* Sc6Ru3Pt2 in Immm, no. 71: r2SCAN+SOC volume of the unit cell (22 atoms) 394.4 Å³
* InGa2Al2As5 in R3m, no. 160: GGA-PBEsol unit cell volume (hexagonal axes, 30 atoms) 715.8 Å³
* In5AlN6 in P-4m2, no. 115: GGA-PBEsol volume of the unit cell (12 atoms) 174.0 Å³
* NbMo2 in Cmme, no. 67: GGA-PBEsol volume of the unit cell 191.8 Å³, number of atoms in the cell 12